## orthorhombic CsB₃O₅ (P2₁2₁2₁, #19)
r2SCAN results
largest linear electro-optic coefficient: 1.85 pm/V
largest EO figure of merit n³r: 7.05 pm/V
maximum n³r/ε with ε along the applied field: 1.23 pm/V

## W₃Zr/a-HfSiO₄ gate stack
r2SCAN with HSE06 band edges results
remark: a learned potential made the glass; doubtful
barrier height ΦBp: 4.793 eV

## orthorhombic Ba₃Zn₂Ga₃ (Cmcm, #63)
r2SCAN results
Ba-5d N(EF) per eV per Ba atom: 0.65
Zn-3d N(EF) per eV per Zn atom: 0.012
Ga-4s N(EF) per eV per Ga atom: 0.027
Ga-4p N(EF) per eV per Ga atom: 0.65

## monoclinic CaVOS₂ (C2/m, #12)
r2SCAN results
degree of transport spin polarisation: 46 %

## monoclinic CaPu₄O₁₂ (C2/m, #12)
r2SCAN results
me*: 7.50 mₑ

## NaMnZrS3 (Cmcm)
r2SCAN results
plasma frequency: 2.10 eV
r.m.s. Fermi speed: 3.82 ×10⁵ m/s
figure of merit ρ0λ: 45.1 ×10⁻¹⁶ Ω m²
lowest free-carrier plasma energy: 0.61 eV
highest plasma frequency ωp in any direction: 2.91 eV
product of resistivity and electron mean free path along the most favourable axis: 24.2 ×10⁻¹⁶ Ω m²

## tetragonal WCo₂Ni (I4/mmm, #139)
r2SCAN+SOC results
magnetocrystalline anisotropy energy per unit volume: 2.56 MJ/m³
E_MCA: 0.37 meV per magnetic atom

## RbPt2Se2S (C2/m)
PET-OMat-S+D3(BJ) (machine-learned potential) results
heat of formation: -0.63 eV atom⁻¹